## trigonal KNaPbCd₃O₆ (P3₁12, No. 151)
DFT-r2SCAN results
magnetic moment: 0.00 μB/formula unit

## trigonal YV₂O₆ (P3̄1m, No. 162)
DFT-PBEsol results
remark: another spin order may be lower
magnetic moment: 1.00 μB/formula unit